crystal & space group & case & theory & remark & result & experiment \\
\hline
Mn2Fe5Co & P-6m2 & (11-20) surface, 4.9 Å film & HSE06 hybrid DFT & doubtful: the cells may differ in a second way, such as a distortion that only some of them made, so their differences needn't come from the stated change & total magnetic moment per atom 3.12 μ_B/atom & - \\
Ca2Ag3ZnAl4 & P-4m2 & - & r2SCAN meta-GGA & - & Ca 3d partial density of states at the Fermi level per eV per Ca atom 0.43; Ag 4d partial density of states at the Fermi level per eV per Ag atom 0.065; Zn 3d partial density of states at the Fermi level per eV per Zn atom 0.014; Al 3p partial density of states at the Fermi level per eV per Al atom 0.57 & - \\
MnSn3Br8 & R-3m & - & r2SCAN + spin-orbit coupling & - & magnetocrystalline anisotropy K 0.0017 MJ/m³; MCA energy 0.0041 meV per magnetic atom & - \\
Ag3ZnIn & P-1 & - & r2SCAN meta-GGA & - & atomic volume 17.6 Å³ per atom & - \\
O1-nickel(IV) oxide & - & F_{O} defect, at the chemical potentials of the host's decomposition phases & r2SCAN+rVV10 with HSE06 band edges & further charges may be stable & charge-state +1 formation energy (EF at the VB maximum) -0.34 eV; charge-state 0 formation energy (EF at the VB maximum) 1.14 eV & - \\
ordered Zr₀.₅Ti₀.₅O₂ & #13 & Al_{Zr} defect, in the growth limit that most favours this defect & r2SCAN with HSE06 band edges & - & charge-state -1 formation energy (EF at the VB maximum) 3.98 eV & - \\
KNiAu₃C₆N₆ & #149 & - & HSE06 hybrid DFT & - & calculated direct gap Eg^dir 2.87 eV; calculated band-gap energy (incl. SOC) 2.59 eV & - \\
GaZnLi & #194 & - & r2SCAN meta-GGA & - & E_f -0.23 eV/atom & - \\
Ga5PSb4 & R3m & - & r2SCAN meta-GGA & metallic, and in good metals electrons carry most of the heat; the lattice part leaves out scattering by electrons, so may be too high & frequency of the lowest Γ-point optical mode (negative values denote imaginary frequencies) 36.52 cm⁻¹; direction-averaged lattice contribution to the thermal conductivity at 300 K 17.94 W m-1 K-1; in-plane (⊥ c) lattice thermal conductivity at 300 K 19.62 W m-1 K-1; lattice thermal conductivity in the c direction at 300 K 14.56 W m-1 K-1; Tr(κL)/3 at 300 K with zero isotopic mass variance 18.30 W m-1 K-1 & - \\
NbAs(001) (I4₁md) on RuSi(100) (P2₁3) & - & - & r2SCAN+rVV10 & - & shortest interatomic distance across the interface 2.54 angstrom & - \\
CoNi3Si8 & P4/mmm & - & r2SCAN meta-GGA & - & shear modulus of elasticity 86 GPa; Young's modulus E 222 GPa & - \\
InCu₂Au₃ & #187 & - & DFT (PBEsol) & - & out-of-plane (c-axis) ρλ product 12.85 10⁻¹⁶ Ω m²; Poisson's ratio (Voigt–Reuss–Hill average) 0.420; longitudinal wave speed cL in a polycrystal 3.439 km/s; shear sound speed (polycrystalline) 1.276 km/s; Debye temperature from elastic wave velocities 170.9 K & - \\
InCaGe & #156 & fixed BaInGe cell & r2SCAN meta-GGA & - & in-plane ρλ product 24.93 10⁻¹⁶ Ω m²; out-of-plane (c-axis) ρλ product 18.15 10⁻¹⁶ Ω m² & - \\
AlBi₂RuO₆ & #148 & - & r2SCAN meta-GGA & - & E_f -1.63 eV/atom & - \\
Zr3CN2 & P-3m1 & (10-12) surface, ending in Zr3CN2 over Zr3CN2 & r2SCAN meta-GGA & - & outward displacement of the outermost N atoms relative to the slab centre -0.01 angstrom; outward displacement of the outermost Zr atoms relative to the slab centre -0.11 angstrom; outward displacement of the outermost C atoms relative to the slab centre 0.04 angstrom & - \\
titanium(IV) oxide & #180 & - & rev-vdW-DF2 & - & CBM effective mass 1.18 mₑ & TiO2 (anatase, I41/amd): electron mass = 1 m_e (approximate) \\
Al₂CuY₈ & #12 & - & r2SCAN meta-GGA & - & ωp 1.69 eV; root-mean-square Fermi velocity 1.88 ×10⁵ m/s; resistivity–mean free path product (ρλ) 35.5 ×10⁻¹⁶ Ω m²; lowest plasma frequency ωp 1.43 eV; maximum Drude plasma frequency 1.87 eV; ρλ product along the best axis 29.7 ×10⁻¹⁶ Ω m² & - \\
FeCu₅O₈ & #216 & - & r2SCAN+U & - & electric field gradient (EFG) Vzz at iron nuclei 0.00 ×10²¹ V/m² & - \\
Nb₂Mn₂Mg₂O₉(011̄2) slab & #165 & - & r2SCAN meta-GGA & - & surface energy 1.04 J/m^2 & - \\
MnAg₂TlS₄ & #121 & - & r2SCAN meta-GGA & - & magnetization 0.13 T; spin polarization P at the Fermi energy 96 % & - \\
CaZn & Cmcm & - & DFT (PBEsol) & doubtful & average band velocity magnitude at EF 4.463 10⁵ m/s & - \\
InK₂TlCl₄ & #10 & - & DFT (PBEsol) & - & frequency of the lowest Γ-point optical mode (negative values denote imaginary frequencies) 32.53 cm⁻¹; ε∞ (isotropic average) 3.357; orientationally averaged refractive index in the long-wavelength limit 1.832 & - \\
HfBa₂Te₂S₂ & #139 & - & r2SCAN+rVV10 & - & u_rms,∥c(S, 298 K) 0.115 angstrom; 298 K rms displacement ⟨u_⊥c²⟩^(1/2) of sulfur atoms 0.100 angstrom & - \\
Au(001)/LiTaO₃(101̄0) & - & - & r2SCAN+rVV10 with HSE06 band edges & - & Schottky barrier Φn 2.14 eV & - \\